Calculated properties

r2SCAN predicts that orthorhombic La4ZnGaN (Cmcm) has a Re(ε) at 633 nm of -0.07 and an ε″(633 nm) of 19.

r2SCAN gives monoclinic IrO(PO4) (C2/c) (remark: without LO-TO splitting) a top zone-centre optical mode of 1052 cm⁻¹.

r²SCAN+rVV10 shifted to the HSE06 gap predicts that NbS2I2 (P-1) has a n(0) of 2.56, an ε∞ of 6.57, a real part of the complex refractive index at 589 nm of 2.78, a birefringence in the long-wavelength limit of 0.220, a birefringence value (Δn) at λ = 589 nm of 0.325 and a photon energy at which the direct absorption coefficient reaches 1 μm⁻¹ of 2.51 eV.

HSE06 predicts that triclinic Rb2KCdF6 (P-1) has a calculated electronic band gap of 0.5 eV.

r2SCAN predicts that monoclinic Ba7Mn6O19 (C2/m) has a bulk modulus B0 of 112 GPa.

r2SCAN gives orthorhombic Nb2VSi6 (C222) a magnitude of the V quadrupole coupling constant of 3.02 MHz and a highest V NQR frequency of 0.624 MHz.

r²SCAN+rVV10 gives tetragonal FrNiPS4 (I4/mcm) an electric field gradient Vzz at Fr of 17.2 ×10²¹ V/m², a Fr quadrupolar asymmetry parameter ηQ of 0.00, an electric field gradient Vzz at Ni of -19.4 ×10²¹ V/m², a Ni quadrupolar asymmetry parameter ηQ of 0.04, a magnitude of the Ni quadrupole coupling constant of 75.8 MHz and a highest Ni NQR frequency of 37.9 MHz.

EAM (force field) predicts that Fe6PtNi (Fm-3m) has a lowest q = 0 optical phonon frequency ν_opt (minus sign if imaginary) of 90.78 cm⁻¹.

HSE06 with spin–orbit coupling gives orthorhombic K4P3 (Cmcm) a Seebeck coefficient S of the undoped material at 300 K of 0 μV/K, a Seebeck coefficient S of the undoped material at 600 K of 0 μV/K and a Seebeck coefficient S of the undoped material at 900 K of 0 μV/K.

r²SCAN+rVV10 predicts that triclinic scandium thiophosphate (P-1) has a C24 of -1.6 GPa, a C25 of -0.4 GPa, a C26 of -1.6 GPa, a C34 of 2.3 GPa, a C35 of 0.7 GPa and a C36 of 1.0 GPa.

r²SCAN+rVV10 gives TiNb3S6 (P6322) (remark: the magnetic order is undecided) a magnetization M of 0.1 μB per atom.

r²SCAN+rVV10 gives orthorhombic NaAg2Cl5 (Cmcm) an energy separation to the next valence band of the same spin of 0.09 eV.